crystal & symmetry & case & method & remark & result \\
\hline
Cs₂TcBr₄Cl₂ & C2/m & - & r2SCAN+rVV10 & - & effective electron mass in the a direction 8.4 m_0; electron m* (∥ b) 16 m_0 \\
ε-Cu3Sn & Cmcm & dilute Al solute & r²SCAN & it replaces Sn; with a chemical potential of 0.0 eV for the replaced atom & solution enthalpy referenced to the pure solute element -0.77 eV \\
P4₁2₁2 silica (100)/R3m barium titanate (112̄0) stack & - & - & r2SCAN+rVV10 with HSE06 band edges & - & valence band discontinuity ΔEv (positive if higher in the film) -1.58 eV; conduction band discontinuity ΔEc (positive if higher in the film) 2.31 eV \\
ordered Ga₀.₅Al₀.₅BO₃ & R3̄ & T/K = 600 & r²SCAN & - & median mean free path of heat carriers 19 nm; median vg (heat carriers) 4.9 km/s; median lifetime of heat-carrying phonons 3.4 ps \\
C₁₈H₁₅N₅O & P1̄ & - & r2SCAN+rVV10 & - & DOS effective mass md* of the conduction band 5.9 m_0; Nc at 300 K 3.6e+20 cm^-3; energy offset of the second conduction band from the first 0.01 eV; hole effective mass mh* 25 m_0; valence band DOS mass 11 m_0; effective density of states in the valence band at 300 K 9e+20 cm^-3 \\
Fe2Al3Si3 & P21/c & dilute Zr solute & r²SCAN & it replaces Al; with a chemical potential of -0.04 eV for the replaced atom & solution enthalpy referenced to the pure solute element -0.70 eV \\
Mg₃TiO₂(BO₃)₂ & Pmc2₁ & - & G0W0 from r2SCAN & - & computed electronic energy gap Eg in the G0W0 approximation 5.33 eV \\
antiperovskite Ni3CdC & Pm-3m & (110) surface, no spin & r²SCAN & - & surface energy γ 1.96 J/m² \\